Simulation summary

CrCoB2O6 [#15] by Boltzmann equation in r²SCAN+U (remark: without scattering by spins) => ratio of maximum to minimum directional lattice thermal conductivity at room temperature from the Boltzmann transport equation with r2SCAN+U 1.37, minimum over directions of the lattice thermal conductivity κ_l at room temperature from Boltzmann transport using r2SCAN with a Hubbard U correction 29.70 W m⁻¹ K⁻¹, κ_l,avg at room temperature from r²SCAN+U 34.4 W m⁻¹ K⁻¹